- orthorhombic Ru₅Hf₂B₄ (Pbam): DFT-r2SCAN volume-specific absorption cross-section σ_abs/V of a small sphere in H₂O (400–700 nm) 7.6 μm²/μm³, volume-specific absorption cross-section σ_abs/V of a small sphere in H₂O (700–1350 nm) 3.2 μm²/μm³
- RbVPS5 (C2/m): r2SCAN+rVV10 4p-projected electron count per Rb site in the occupied bands 6.0, rubidium 4p band centre (filled states only, valence band top at zero) -10.50 eV, 3d-projected electron count per V site in the occupied bands 3.7, vanadium 3d band centre (filled states only, valence band top at zero) -2.67 eV, 3p-projected electron count per P site in the occupied bands 2.8, 3p-projected electron count per S site in the occupied bands 4.6
- orthorhombic Ga₂RhSr (Cmcm): DFT-r2SCAN N_4d(EF) of Sr in states/(eV·Sr atom) 0.35, N_4d(EF) of Rh in states/(eV·Rh atom) 0.49, N_4s(EF) of Ga in states/(eV·Ga atom) 0.050, N_4p(EF) of Ga in states/(eV·Ga atom) 0.42
- Ra2Mg(BO3)2 (R-3m): DFT-HSE06 computed band-gap energy 6.07 eV
- CsLi2Sb (Pmmn): r2SCAN+rVV10 E_f -0.70 eV atom⁻¹
- orthorhombic SnAuYTe₃ (Cmcm): r2SCAN+rVV10 N_4d(EF) of Y in states/(eV·Y atom) 0.015, N_5d(EF) of Au in states/(eV·Au atom) 0.011, N_5s(EF) of Sn in states/(eV·Sn atom) 0.003, N_5p(EF) of Sn in states/(eV·Sn atom) 0.034, N_5s(EF) of Te in states/(eV·Te atom) 0.00, N_5p(EF) of Te in states/(eV·Te atom) 0.020
- tetragonal TiOF (titanium(III) oxyfluoride) (P4/mmm): DFT-r2SCAN lowest plasma energy Ep over electric-field directions 1.45 eV, median-to-maximum ratio of the plasma frequencies along the three principal axes 1, flat-surface solar absorptance 31 %, plasmonic FOM (−Re ε/Im ε) at 555 nm 1.97, reflectance (555 nm) 48 %
- Ag2InGaTe2Se2 (C2), electrons: r2SCAN with spin–orbit coupling (remark: The undoped crystal's own electrons and holes change the coefficient by 10 μV/K or more up to 10¹⁸ per cm³ at 900 K, and the second set's often at heavier doping and lower temperature too. Those values hang on the gap, and on giving electrons and holes the same relaxation time. r2SCAN usually makes a gap too narrow. HSE06 gives these bands a gap of 0.99 eV) thermopower at 600 K for a doping level of 1e+18 cm⁻³ -272 μV K⁻¹, thermopower at 600 K for a doping level of 1e+19 cm⁻³ -115 μV K⁻¹
- tetragonal BeCdTe₂ (I-42d): phonons at Γ and the response to a field (r2SCAN) static dielectric constant used in AMSET 10.1, ħω_po 23 meV
- orthorhombic AuAgY₂Sr₂Se₂Te₄ (Amm2): DFT-r2SCAN harmonic average of the effective mass of holes over crystal directions 0.324 m₀, largest normal-mode wavenumber at the simulation cell's Brillouin-zone center 171.4 cm⁻¹, mixing energy relative to SrYAuSeTe₂ and SrYAgSeTe₂ in the Cmcm structure -0.529 meV atom⁻¹
- trigonal Hg₃SiO₂F₆ (P-3m1): r2SCAN with spin–orbit coupling energy separation of the spin-split valence bands 0.00 meV, k-linear spin-splitting coefficient of the valence band 0.00 eV Å, CB spin splitting 0.00 meV, CB spin-splitting coefficient α 0.00 eV Å
- SrAg3Sb2 (C2/m): DFT-r2SCAN E_f -0.41 eV atom⁻¹
- KLi2Sc3S6 (C2/m): r2SCAN shifted to the HSE06 gap refractive index in the long-wavelength limit 2.35, high-frequency dielectric constant ε∞ 5.51, refractive index n (λ = 589 nm) 2.49, static electronic birefringence 0.153, Δn at 589 nm 0.209, Abbe's number 12
- hexagonal CuLa₃GeSe₇ (P6₃), Cu vacancy, in the growth environment that most promotes this defect: r2SCAN+rVV10 with HSE06 band edges (remark: further charges may be stable) E_f(q = +1, EF = E_VBM) 1.03 eV, E_f(q = 0, EF = E_VBM) 0.84 eV, E_f(q = -1, EF = E_VBM) 1.05 eV
- TlCaSeI (R3m): r2SCAN+rVV10 average volume per atom 33.4 Å^3/atom
- K2CaEuSb2 (P-4m2): DFT-HSE06 computed band-gap energy 1.85 eV
- Ag3VSeS3 (R3m): r2SCAN+rVV10 bulk modulus B0 26 GPa
- trigonal VAlNaF₆ (P-31c): r2SCAN+U E_f -3.40 eV atom⁻¹
- cubic CaNa₆I₈ (Fm-3m), evaluated at temperature T = 300 K: r2SCAN+rVV10 lattice component of thermal conductivity (κl) 0.90 W/mK, isotopically pure κph 0.90 W/mK, phonon thermal conductivity for a grain size of 100 nm 0.73 W/mK, lattice contribution to the thermal diffusivity 0.77 mm²/s, ρc_v 1.17 MJ/(m³ K), mode-heat-capacity-weighted average anharmonic linewidth as a percentage of frequency 6.4
- monoclinic ScY₅P₆ (C2/m): DFT-r2SCAN volume-specific absorption cross-section σ_abs/V of a small sphere in H₂O (400–700 nm) 12 μm²/μm³, volume-specific absorption cross-section σ_abs/V of a small sphere in H₂O (700–1350 nm) 4.1 μm²/μm³
- (100) tetragonal Sn₂MoNb₅ surface (P-4m2), Nb-terminated, with NbMoSn beneath: DFT-r2SCAN E_vac − EF 3.59 eV
- (101) monoclinic Sn(PO₄)(OH)·H₂O surface (P2₁/c): DFT-r2SCAN valence band maximum below the vacuum level 6.73 eV
- orthorhombic Cu₂SrP₄ (Fddd): DFT-HSE06 computed band-gap energy 0.00 eV
- (131) orthorhombic Ir₃MgSc₂ surface (Cmmm): DFT-r2SCAN E_vac − EF 4.28 eV